Simulation summary

RbZn2NpCl8 (R-3) | r2SCAN+U | Np atomic magnetic moment μ(Np): 3.72 μ_B
Cs₂Ba₂PuO₆ (C2/m, No. 12) | r2SCAN+U | Pu atomic magnetic moment μ(Pu): 2.19 μ_B